Simulation summary

We ran r2SCAN on a nearest-neighbor Si$_{\mathrm{Hf}}$–H$_{\mathrm{i}}$ pair in HfSiO$_{4}$ in I4$_{1}$/amd, #141 and found that its double donor level (+2/+1) above E$_{v}$ is -0.23 eV and its transition level (+1/-1) above E$_{v}$ is 3.10 eV.
When Ga$_{3}$Al$_{2}$P$_{4}$As in Cm, #8 is calculated with r2SCAN, the average volume per atom is 21 Å³ per atom.